## AgMg3Ba2Ge4 [P-4m2]
r2SCAN results
cell volume V: 243.5 Å³
number of atoms in the cell: 10

## Al3Ga2As5 [R3m]
optB88-vdW results
unit cell volume (hexagonal axes): 713.2 Å³
number of atoms in the cell: 30

## Hf2ScKO6 [P4/mmm]
SevenNet-0 (machine-learned potential) results
volume of the conventional unit cell: 135.4 Å³
number of atoms in the cell: 10

## PtCu4 [I4/mmm]
r2SCAN results
unit cell volume (10 atoms): 122.5 Å³

## ilmenite-type sodium niobate
r2SCAN+rVV10 results
unit cell volume (hexagonal axes): 378.3 Å³
number of formula units Z: 6

## Ag3IrY4 [P4/mmm]
r2SCAN results
unit cell volume (Z = 1): 182.2 Å³

## CaPbZr2O6 [P4/mmm]
r2SCAN results
volume of the conventional unit cell (Z = 1): 141.3 Å³

## AlInN2 [R-3m]
rev-vdW-DF2 results
unit cell volume (hexagonal axes): 129.3 Å³
number of formula units Z: 3
volume per atom: 10.77 Å³

## GaMnCrTa [F-43m]
r2SCAN results
unit cell volume: 219.5 Å³
number of atoms in the cell: 16
volume per atom: 13.72 Å³

## Ti4CN3 [Cmmm]
PBE results
unit cell volume (16 atoms): 155.4 Å³

## InCs2Br4Cl [I4mm]
r2SCAN results
volume of the unit cell (16 atoms): 651.3 Å³
volume per atom: 40.70 Å³

## CdZnGe2Bi4 [I-4]
HSE06 results
unit cell volume: 531.9 Å³
number of formula units Z: 2

## La2PS [R-3m]
r2SCAN results
unit cell volume (hexagonal axes): 321.0 Å³
number of formula units Z: 3

## HfSiC2 [P3m1]
MACE-MPA-0+D3(BJ) (machine-learned potential) results
unit-cell volume (Z = 2): 104.0 Å³

## SnPb2S2Se [I4/mmm]
SCAN results
unit-cell volume: 317.8 Å³
number of formula units Z: 2
volume per atom: 26.48 Å³

## aluminum phosphide (AlP) [P-6m2]
GFN1-xTB (tight binding) results
unit cell volume: 36.35 Å³
number of formula units Z: 1